With DFT (r2SCAN), we obtain for HfFeCoIn in No. 216 an energy above the ground-state hull of 164 meV atom⁻¹, a cohesive energy of 4.67 eV per atom, a volumetric mass density of 10.88 g/cm^3 and a formation energy E_f calculated with spin–orbit coupling (SOC) of -0.133 eV per atom. Calculations on cuspidine (Ca4Si2O7F2) with DFT (r2SCAN) yield an energy above the ground-state hull of 0.0 meV atom⁻¹, a cohesive energy of 6.13 eV per atom and a volumetric mass density of 3.00 g/cm^3. As measured, it has a density of 2.98 g/cm³ (cuspidine, calculated from X-ray cell). With r2SCAN+rVV10, we obtain for Li2TlGaSe4 in No. 82 an energy above the ground-state hull of 0.0 meV atom⁻¹, a cohesive energy of 3.31 eV per atom, a volumetric mass density of 5.04 g/cm^3 and a formation energy E_f calculated with spin–orbit coupling (SOC) of -0.878 eV per atom. With r2SCAN+rVV10, we obtain for Rb3Cd2Br7 in No. 139 an energy above the ground-state hull of 33 meV atom⁻¹, a cohesive energy of 2.81 eV per atom and a volumetric mass density of 4.21 g/cm^3. With DFT (r2SCAN), we obtain for RbBa2BiO5 in No. 71 an energy above the ground-state hull of 0.0 meV atom⁻¹, a cohesive energy of 4.43 eV per atom, a volumetric mass density of 6.28 g/cm^3 and a formation energy E_f calculated with spin–orbit coupling (SOC) of -2.009 eV per atom. Calculations on Na(BF4)2 in C2/m with r2SCAN+rVV10 yield an energy above the ground-state hull of 75 meV atom⁻¹, a cohesive energy of 4.67 eV per atom and a volumetric mass density of 2.46 g/cm^3. With r2SCAN+rVV10, we obtain for Rb3LaSm2S6 in C2/m (remark: 4f levels left out) an energy above the ground-state hull of 2 meV atom⁻¹ and a volumetric mass density of 4.25 g/cm^3. Calculations on AuAlS2 in No. 49 with r2SCAN+rVV10 yield an energy above the ground-state hull of 65 meV atom⁻¹, a cohesive energy of 4.21 eV per atom, a volumetric mass density of 5.42 g/cm^3 and a formation energy E_f calculated with spin–orbit coupling (SOC) of -0.773 eV per atom. With r2SCAN+U+rVV10, we obtain for NaMnPuCl6 in No. 163 an energy above the ground-state hull of 36 meV atom⁻¹, a volumetric mass density of 3.79 g/cm^3 and a formation energy E_f calculated with spin–orbit coupling (SOC) of -2.043 eV per atom. Calculations on SrAg2TiF8 in P2/m with DFT (r2SCAN) yield an energy above the ground-state hull of 64 meV atom⁻¹, a cohesive energy of 4.55 eV per atom and a volumetric mass density of 4.68 g/cm^3. Calculations on NiMn3Cr2(PO4)6 in No. 1 with r2SCAN+U yield an energy above the ground-state hull of 86 meV atom⁻¹ and a volumetric mass density of 3.59 g/cm^3. With DFT (r2SCAN), we obtain for RbBa2PaO5 in No. 71 an energy above the ground-state hull of 11 meV atom⁻¹, a cohesive energy of 5.96 eV per atom, a volumetric mass density of 6.10 g/cm^3 and a formation energy E_f calculated with spin–orbit coupling (SOC) of -3.151 eV per atom. With r2SCAN+rVV10, we obtain for CsLiThTe3 in No. 63 an energy above the ground-state hull of 0.0 meV atom⁻¹, a cohesive energy of 4.15 eV per atom, a volumetric mass density of 5.61 g/cm^3 and a formation energy E_f calculated with spin–orbit coupling (SOC) of -1.437 eV per atom. Calculations on C4H4ClN3 in No. 14 with r2SCAN+rVV10 yield an energy above the ground-state hull of 247 meV atom⁻¹, a cohesive energy of 4.77 eV per atom and a volumetric mass density of 1.61 g/cm^3. Calculations on C8H5NO3 in No. 14 with r2SCAN+rVV10 yield an energy above the ground-state hull of 441 meV atom⁻¹, a cohesive energy of 5.23 eV per atom and a volumetric mass density of 1.60 g/cm^3. With DFT (r2SCAN), we obtain for Ti3O5(SeO3) in No. 1 an energy above the ground-state hull of 102 meV atom⁻¹, a cohesive energy of 5.86 eV per atom and a volumetric mass density of 3.74 g/cm^3.